DFT results

Task: estimate the r2SCAN meta-GGA result for La3P2Pd3Sb in #63.
Answer: unit-cell volume (36 atoms) 816.1 Å³ and volume per atom 22.67 Å³

Q: What does r2SCAN+rVV10 give for epsilon-Ag2O11V4?
A: The unit-cell volume (Z = 2) is 397.5 Å³.

Task: estimate the PET-OMAD-S (machine-learned potential) result for Ti3MoC4 in I4/mmm.
Answer: unit-cell volume (16 atoms) 158.4 Å³ and volume per atom 9.902 Å³

Q: What does r2SCAN meta-GGA give for Na2PtIr2Se6 in C2/m?
A: The unit-cell volume is 495.2 Å³ and the number of atoms in the cell is 22.

Q: What does MS2 give for NaAu3TiTe4 in P-43m?
A: The unit-cell volume (Z = 1) is 264.2 Å³.

Task: estimate the r2SCAN meta-GGA result for lutetium titanium tantalum boride (LuTiTaB6) in #187.
Answer: unit-cell volume (9 atoms) 84.87 Å³ and volume per atom 9.430 Å³

Q: What does r2SCAN meta-GGA give for yttrium niobium oxide (YNbO4) in #141?
A: The unit-cell volume (Z = 4) is 349.7 Å³.

Q: What does PBE+D3(BJ) give for lutetium bismuth aluminum oxide (LuBiAl2O6) in #225?
A: The unit-cell volume (40 atoms) is 407.5 Å³ and the volume per atom is 10.19 Å³.

Task: estimate the MACE-MPA-0 (machine-learned potential) result for intermetallic V8Cr in #139.
Answer: unit-cell volume (18 atoms) 234.1 Å³

Task: estimate the PBE+U result for gadolinium cobalt germanide (Gd4Co7Ge6) in #229.
Answer: unit-cell volume (34 atoms) 551.8 Å³

Q: What does PET-OMAD-S (machine-learned potential) give for cesium palladium selenide (Cs2PdSe2) in #71?
A: The unit-cell volume is 311.2 Å³ and the number of formula units Z is 2.

Q: What does r2SCAN meta-GGA give for L12 Rh3Zr?
A: The unit-cell volume (4 atoms) is 60.68 Å³.

Q: What does r2SCAN meta-GGA give for intermetallic Ba2Pt2Sn in #15?
A: The unit-cell volume (Z = 4) is 550.4 Å³.

Task: estimate the HSE06+D3 result for chalcopyrite AgInTe2.
Answer: unit-cell volume (16 atoms) 517.3 Å³ and volume per atom 32.33 Å³

Task: estimate the DFT (PBEsol) result for scandium gallium telluride (Sc7Ga2Te2) in #12.
Answer: unit-cell volume 961.4 Å³ and number of atoms in the cell 44

Q: What does WC give for CoPt2Ni in P4/mmm?
A: The unit-cell volume is 52.06 Å³ and the number of atoms in the cell is 4.